With PBEsol+DMFT, we obtain for tetragonal HfV2Ga4 (space group I4/mmm) a maximum PM-phase persistent d-shell moment of 0.234 μ_B, a largest instantaneous d-shell magnetic moment of 1.895 μ_B and a QP mass enhancement of 1.249. Calculations on orthorhombic CaMo2O4 (space group Imma) with PBEsol+DMFT yield a maximum PM-phase persistent d-shell moment of 1.687 μ_B and a largest instantaneous d-shell magnetic moment of 2.197 μ_B. With PBEsol+DMFT, we obtain for TiCo2AsP (space group P3m1) (1 + 1 superlattice) a maximum PM-phase persistent d-shell moment of 0.160 μ_B, a largest instantaneous d-shell magnetic moment of 1.611 μ_B and a QP mass enhancement of 1.300. With PBEsol+DMFT, we obtain for CoNi2Se4 (space group C2/m) a maximum PM-phase persistent d-shell moment of 0.241 μ_B, a largest instantaneous d-shell magnetic moment of 1.431 μ_B and a QP mass enhancement of 1.365. With PBEsol+DMFT, we obtain for triclinic CuAs2O6 (space group P-1) a maximum PM-phase persistent d-shell moment of 0.841 μ_B and a largest instantaneous d-shell magnetic moment of 0.933 μ_B. Calculations on tetragonal ZnNiPd6 (space group P4/mmm) with PBEsol+DMFT yield a maximum PM-phase persistent d-shell moment of 0.682 μ_B and a largest instantaneous d-shell magnetic moment of 1.045 μ_B. With PBEsol+DMFT, we obtain for tetragonal V5Te4 (space group I4/m) (under an applied pressure of 6 GPa) (remark: doubtful: the result may owe much to the strain of another method's geometry) a maximum PM-phase persistent d-shell moment of 0.482 μ_B, a largest instantaneous d-shell magnetic moment of 1.933 μ_B and a QP mass enhancement of 1.676. Calculations on tetragonal RuFe2ZnC (space group P4/mmm) (under an applied pressure of 10 GPa) with PBEsol+DMFT yield a maximum PM-phase persistent d-shell moment of 1.243 μ_B, a largest instantaneous d-shell magnetic moment of 2.010 μ_B and a QP mass enhancement of 3.284. Calculations on the point defect Sb_V in hexagonal MoVSe2Te2 (space group P-6m2) (substituted fraction x = 1/4) with PBEsol+DMFT yield a maximum PM-phase persistent d-shell moment of 0.837 μ_B and a largest instantaneous d-shell magnetic moment of 1.986 μ_B. Calculations on Ir3Co4Ag (space group Cm) with PBEsol+DMFT yield a maximum PM-phase persistent d-shell moment of 0.958 μ_B, a largest instantaneous d-shell magnetic moment of 1.670 μ_B and a QP mass enhancement of 2.167. With PBEsol+DMFT, we obtain for monoclinic Ti2Ge2O7 (space group C2/m) (in the Ti2Si2O7 lattice) a maximum PM-phase persistent d-shell moment of 0.958 μ_B and a largest instantaneous d-shell magnetic moment of 1.321 μ_B. With PBEsol+DMFT, we obtain for the (11-20) face of hexagonal CoCu2 (space group P-6m2) (film thickness 3.7 Å) a maximum PM-phase persistent d-shell moment of 1.750 μ_B and a largest instantaneous d-shell magnetic moment of 1.905 μ_B.